Calculated properties

AsBi₂LaTeY₃ (C2/m); DFT (r2SCAN); avg. distance from La to its 6 NNs: 3.128 angstrom; avg. distance from Y to its 6 NNs: 3.128 angstrom